Calculated properties

We ran r²SCAN on orthorhombic Cu2GeSe3 (space group Imm2) (T/K = 300) and found that its median mean free path Λ of thermal energy carriers is 110 nm, its median vg of heat-carrying phonons is 2.2 km s⁻¹ and its τ_median of heat-conducting phonons is 41 ps.

We ran r²SCAN on Ag2P2O7 (space group C2/c) (T/K = 300) and found that its median mean free path Λ of thermal energy carriers is 18 nm, its median vg of heat-carrying phonons is 2.2 km s⁻¹ and its τ_median of heat-conducting phonons is 8.5 ps.

When Cs2PdCl4 (space group P4/mmm) (at 300 K) is calculated with r2SCAN+rVV10, the median mean free path Λ of thermal energy carriers is 13 nm, the median vg of heat-carrying phonons is 1.4 km s⁻¹ and the τ_median of heat-conducting phonons is 8.2 ps.

When ZrSi2 (space group Cmcm) (at 600 K) is calculated with r²SCAN, the median mean free path Λ of thermal energy carriers is 20 nm, the median vg of heat-carrying phonons is 3.7 km s⁻¹ and the τ_median of heat-conducting phonons is 5.0 ps.

We ran r²SCAN on Li3TaO4 (space group C2/m) (at 300 K) and found that its median mean free path Λ of thermal energy carriers is 13 nm, its median vg of heat-carrying phonons is 4.2 km s⁻¹ and its τ_median of heat-conducting phonons is 2.8 ps.

When K3ZrIr2O9 (space group P6_3/mmc) (T/K = 300) is calculated with r²SCAN, the median mean free path Λ of thermal energy carriers is 25 nm, the median vg of heat-carrying phonons is 2.9 km s⁻¹ and the τ_median of heat-conducting phonons is 8.6 ps.

When SrNiOS (space group P4/nmm) (T/K = 300) is calculated with r²SCAN, the median mean free path Λ of thermal energy carriers is 13 nm, the median vg of heat-carrying phonons is 3.2 km s⁻¹ and the τ_median of heat-conducting phonons is 4.6 ps.

When orthorhombic Mn3V2O8 (T/K = 600) is calculated with r2SCAN+U, the median mean free path Λ of thermal energy carriers is 15 nm, the median vg of heat-carrying phonons is 3.1 km s⁻¹ and the τ_median of heat-conducting phonons is 4.3 ps.

We ran r2SCAN+rVV10 on GaAl2Sb3 (space group Cc) (at 300 K) and found that its median mean free path Λ of thermal energy carriers is 1200 nm, its median vg of heat-carrying phonons is 2.5 km s⁻¹ and its τ_median of heat-conducting phonons is 490 ps.

We ran r2SCAN+U on Mg2V3O8 (space group C2/m) (T/K = 600) and found that its median mean free path Λ of thermal energy carriers is 12 nm, its median vg of heat-carrying phonons is 4.6 km s⁻¹ and its τ_median of heat-conducting phonons is 2.2 ps.

When BiIn2SbO8 (space group Cmmm) (T/K = 600) is calculated with r²SCAN, the median mean free path Λ of thermal energy carriers is 25 nm, the median vg of heat-carrying phonons is 3.1 km s⁻¹ and the τ_median of heat-conducting phonons is 8.0 ps.

When HoPtSb (space group F-43m) (at 600 K) is calculated with r²SCAN, the median mean free path Λ of thermal energy carriers is 14 nm, the median vg of heat-carrying phonons is 1.8 km s⁻¹ and the τ_median of heat-conducting phonons is 6.8 ps.

When BaP3 (space group C2/m) (T/K = 300) is calculated with r²SCAN, the median mean free path Λ of thermal energy carriers is 35 nm, the median vg of heat-carrying phonons is 2.3 km s⁻¹ and the τ_median of heat-conducting phonons is 13 ps.

When double perovskite Sr2YbNbO6 (T/K = 600) is calculated with r²SCAN, the median mean free path Λ of thermal energy carriers is 11 nm, the median vg of heat-carrying phonons is 2.8 km s⁻¹ and the τ_median of heat-conducting phonons is 3.5 ps.

We ran r²SCAN on CrSi2-type NbGe2 (T/K = 600) and found that its median mean free path Λ of thermal energy carriers is 18 nm, its median vg of heat-carrying phonons is 3.1 km s⁻¹ and its τ_median of heat-conducting phonons is 5.8 ps.

We ran r²SCAN on CoCr2Se3S (space group Cm) (T/K = 600) and found that its median mean free path Λ of thermal energy carriers is 12 nm, its median vg of heat-carrying phonons is 2.7 km s⁻¹ and its τ_median of heat-conducting phonons is 4.1 ps.

We ran r2SCAN+rVV10 on MnPtSe4 (space group C2/m) (at 300 K) and found that its median mean free path Λ of thermal energy carriers is 55 nm, its median vg of heat-carrying phonons is 2.1 km s⁻¹ and its τ_median of heat-conducting phonons is 23 ps.

We ran r²SCAN on Cr3Si-type Mo3Sn (T/K = 300) and found that its median mean free path Λ of thermal energy carriers is 42 nm, its median vg of heat-carrying phonons is 2.7 km s⁻¹ and its τ_median of heat-conducting phonons is 14 ps.

We ran r²SCAN on LaMgCuP2 (space group P3m1) (T/K = 300) and found that its median mean free path Λ of thermal energy carriers is 11 nm, its median vg of heat-carrying phonons is 2.4 km s⁻¹ and its τ_median of heat-conducting phonons is 4.9 ps.

When AgCd2AlS4 (space group I-42m) (T/K = 300) is calculated with r²SCAN, the median mean free path Λ of thermal energy carriers is 72 nm, the median vg of heat-carrying phonons is 2.0 km s⁻¹ and the τ_median of heat-conducting phonons is 34 ps.

We ran r2SCAN+U on KCrO2 (space group R-3m) (T/K = 300) and found that its median mean free path Λ of thermal energy carriers is 24 nm, its median vg of heat-carrying phonons is 3.9 km s⁻¹ and its τ_median of heat-conducting phonons is 7.0 ps.

We ran r²SCAN on CuFe2Rh3S8 (space group R3m) (T/K = 300) and found that its median mean free path Λ of thermal energy carriers is 130 nm, its median vg of heat-carrying phonons is 2.9 km s⁻¹ and its τ_median of heat-conducting phonons is 33 ps.

When α-MoSi2 (space group I4/mmm) (at 600 K) is calculated with r²SCAN, the median mean free path Λ of thermal energy carriers is 21 nm, the median vg of heat-carrying phonons is 4.0 km s⁻¹ and the τ_median of heat-conducting phonons is 5.2 ps.

When GeSiTe3 (space group P-31m) (at 300 K) is calculated with r2SCAN+rVV10, the median mean free path Λ of thermal energy carriers is 30 nm, the median vg of heat-carrying phonons is 1.7 km s⁻¹ and the τ_median of heat-conducting phonons is 15 ps.

When Ba3Ge6O9N4 (space group P3) (at 600 K) is calculated with r²SCAN, the median mean free path Λ of thermal energy carriers is 12 nm, the median vg of heat-carrying phonons is 2.4 km s⁻¹ and the τ_median of heat-conducting phonons is 3.9 ps.

When La2CoPtO6 (space group P2_1/c) (T/K = 600) is calculated with r2SCAN+U, the median mean free path Λ of thermal energy carriers is 16 nm, the median vg of heat-carrying phonons is 2.5 km s⁻¹ and the τ_median of heat-conducting phonons is 6.4 ps.

We ran r2SCAN+U on BaCr2(P2O7)2 (space group P-1) (T/K = 600) and found that its median mean free path Λ of thermal energy carriers is 8.5 nm, its median vg of heat-carrying phonons is 2.8 km s⁻¹ and its τ_median of heat-conducting phonons is 3.2 ps.

When SrSnS3 (space group Cmcm) (T/K = 600) is calculated with r²SCAN, the median mean free path Λ of thermal energy carriers is 12 nm, the median vg of heat-carrying phonons is 2.6 km s⁻¹ and the τ_median of heat-conducting phonons is 4.6 ps.

When CaB2S4 (space group Cccm) (T/K = 600) is calculated with r²SCAN, the median mean free path Λ of thermal energy carriers is 8.2 nm, the median vg of heat-carrying phonons is 3.5 km s⁻¹ and the τ_median of heat-conducting phonons is 2.2 ps.

We ran r²SCAN on YBi2O4I (space group P4/mmm) (T/K = 600) and found that its median mean free path Λ of thermal energy carriers is 7.3 nm, its median vg of heat-carrying phonons is 2.0 km s⁻¹ and its τ_median of heat-conducting phonons is 4.3 ps.

We ran r²SCAN on AgPdInO4 (space group Imma) (at 300 K) and found that its median mean free path Λ of thermal energy carriers is 9.3 nm, its median vg of heat-carrying phonons is 2.0 km s⁻¹ and its τ_median of heat-conducting phonons is 5.7 ps.

When SrVO3 (space group P2_1/m) (T/K = 600) is calculated with r2SCAN+U, the median mean free path Λ of thermal energy carriers is 12 nm, the median vg of heat-carrying phonons is 3.0 km s⁻¹ and the τ_median of heat-conducting phonons is 3.4 ps.